Computed values

Cr interstitial migration in ZrO2 (monoclinic, charge state +3, unpaired electrons: 3) was studied in RPA+ on HSE06's orbitals (remark: this method missed its lab check), where its migration barrier (along [1 0 1]) equals 2.42 eV.
CdSb2 (I4122) (temperature: 600, bands: hse06, doping: 19) was studied in Boltzmann transport at a constant relaxation time (r2SCAN's bands fitted to HSE06's, with spin-orbit coupling), where its Seebeck coefficient with 10¹⁹ electrons per cm³ at 600 K from the bands alone equals -192 μV/K, its conductivity mass with 10¹⁹ electrons per cm³ at 600 K equals 0.16 mₑ, its complexity factor with 10¹⁹ electrons per cm³ at 600 K equals 1.5, its peak power factor with electrons at 600 K for 10 fs equals 9.4 μW/(cm K²), its peak power factor with electrons at 600 K for 10 fs along the best axis equals 14.1 μW/(cm K²) and its ratio of the best axis's peak power factor with electrons at 600 K to the worst axis's at that doping equals 2.0.
LaFAt2 (R3m) was studied in vdW-DF2, where its lowest optical phonon at the zone centre (negative if imaginary) equals 44.70 cm⁻¹.
A (10-10)-oriented surface of majindeite (Mg2Mo3O8) (terminated by half a layer of O, with O beneath, from the bulk band edges) was studied in r2SCAN+U, where its surface ionization energy equals 6.77 eV.
Within r2SCAN, S substituting for F (site 2 of 3) in K2CrOF5 (Cmcm) (10% S) is found to have a net spin moment of the cell of 3 μB and a largest spin moment on one atom of 1.019 μB.
3C-SiC was studied in RPA@r2SCAN, where its energy relative to the P63mc structure equals -2.31 meV/atom.
MgCuZn4 (Pmma) was studied in r2SCAN, where its wavelength (dip in reflectance) equals 700 nm and its reflectance (dip in reflectance) equals 68 %.
Within r2SCAN, Rb2KTbF6 (P2_1/c) is found to have a volume of 19.9 Å³/atom.
Within r2SCAN+U, Cs2KPuBr5 (Cmc21) is found to have a formation energy of -1.95 eV/atom.
Within HSE06, SbPoCl (P3m1) is found to have a computed least direct gap of 0.90 eV, a computed band gap with spin-orbit coupling of 0.25 eV and a computed least direct gap with spin-orbit coupling of 0.25 eV.
When CdGa2S4 (I-4) is measured, the band gap is 3.44 eV (defect chalcopyrite, 298 K). Within CAM-B3LYP, defect chalcopyrite CdGa2S4 (on the r2SCAN structure) is found to have a computed band gap of 5.97 eV.
Within r2SCAN, alpha-GaAsO4 is found to have a bulk modulus of 38 GPa.
P-type transport in Rh8Zn5B4 (Cmmm) was studied in r2SCAN+SOC (remark: The undoped crystal's own electrons and holes change the coefficient by 10 μV/K or more up to 10²¹ per cm³ at 300 K, up to 10²¹ at 600 K and up to 10²¹ at 900 K, and the second set's often at heavier doping and lower temperature too. Those values hang on the overlap, and on giving electrons and holes the same relaxation time. r2SCAN can close a real gap), where its highest power factor over relaxation time (300 K) equals 0.36 ×10¹⁰ W/(m K² s), its highest power factor over relaxation time (600 K) equals 1.5 ×10¹⁰ W/(m K² s) and its highest power factor over relaxation time (900 K) equals 2.4 ×10¹⁰ W/(m K² s).
Within HSE06, BaIrRh (Imma) is found to have a volume of 20.0 Å³/atom.
Within r2SCAN and HSE06, RuP3O9 (P-1) is found to have a strongest infrared line of 918 cm-1, a strongest infrared line's intensity of 1931 km/mol, a total infrared intensity of 11883 km/mol and a highest polar longitudinal frequency of 1285 cm-1.
Within optB86b-vdW, the CrMnAl2 (110) surface (P4mm) (6.1 Å film) is found to have a computed band gap of 0.00 eV.
Within PBEsol, CsCeCdSe3 (Cmcm) is found to have a magnetic moment of 0.17 μB/atom.
Within r2SCAN+rVV10, Y5Sb4Te (I4/mmm) is found to have a unscreened plasma energy of free electrons of 3.05 eV, a least unscreened plasma energy over polarisations of 2.57 eV, a lowest plasmon of 0.82 eV, a width of clear window above plasmon of 0.05 eV, a sunlight absorbed by an opaque piece of 62 % and a daylight through a 10 nm film of 37 %.
Ca2AlSbO6 (P2_1/c) (at 600 K) was studied in r2SCAN, where its lattice thermal conductivity within one 100 nm grain (a) equals 3.4 W/(m K), its lattice thermal conductivity within one 100 nm grain (b) equals 3.3 W/(m K) and its lattice thermal conductivity within one 100 nm grain (c) equals 3.4 W/(m K).
LaMn4C4 (Cm) was studied in r2SCAN, where its volume equals 11.6 Å³/atom.
Within HSE06, CoAsTe (Pmn2_1) is found to have a computed band gap with spin-orbit coupling of 0.00 eV.
Na2Cr2TiSe6 (C2/m) was studied in r2SCAN, where its effective density of valence states at 300 K equals 4e+19 per cm³, its distance to the next valence band of its spin equals 0.00 eV and its distance to the valence top of the other spin equals 0.08 eV.
Within LDA, filled skutterudite CeRu4P12 is found to have a formation energy of -0.79 eV/atom.
Within r2SCAN, the Mn3FeCo4 (111) surface (P4/mmm) is found to have a work function of 4.36 eV.
Within r2SCAN with HSE06 band edges, V_{Zr} in Bi2ZnZrO6 (R3) (in the growth that favours it most) (remark: further charges may be stable) is found to have a formation energy with Fermi level at valence band top (charge +1) of 2.66 eV, a formation energy with Fermi level at valence band top (charge 0) of 3.71 eV, a formation energy with Fermi level at valence band top (charge -1) of 5.15 eV and a formation energy with Fermi level at valence band top (charge -4) of 8.84 eV.
TlMnGeSe3 (P2_1/m) was studied in r2SCAN+rVV10, where its nearest neighbours (Ge–Se) equals 2.44 Å, its nearest neighbours (Mn–Se) equals 2.52 Å and its nearest neighbours (Tl–Se) equals 3.23 Å.
Ta5Mo (C2/m) (on the lattice of V5Mo) was studied in PET-OMat-S (machine-learned potential) (remark: without LO-TO splitting), where its highest zone-center phonon equals 305 cm-1.
LaNi3Ga2 (P6/mmm) was studied in r2SCAN, where its interband ε2 (3 eV) equals 12 and its interband ε2 (5 eV) equals 9.7.
SiS2 (Pna2_1) (+0.75% biaxial strain in the (001) plane) was studied in PBEsol, where its lowest optical phonon at the zone centre (negative if imaginary) equals 86.50 cm⁻¹.
RbNaSeO3 (P-3m1) was studied in r2SCAN shifted to the HSE06 gap, where its onset of direct absorption at 1 per μm equals 5.83 eV, its computed onset above band gap equals 0.26 eV, its onset of direct absorption at 10 per μm equals 5.90 eV, its direct absorption at 589 nm equals 0.00 per μm and its efficiency of an ideal solar cell 0.5 μm thick by direct absorption equals 0.0 %.
ScAlO3 (P2_1/m) was studied in r2SCAN, where its vibrational free energy (50 K) equals 81 meV/atom, its vibrational free energy (100 K) equals 81 meV/atom, its vibrational free energy (200 K) equals 76 meV/atom, its vibrational free energy (298 K) equals 65 meV/atom, its vibrational free energy (600 K) equals -2 meV/atom and its vibrational free energy (1000 K) equals -144 meV/atom.
Within r2SCAN, Hf2ZrCu (P4/mmm) is found to have a bulk modulus of 115 GPa.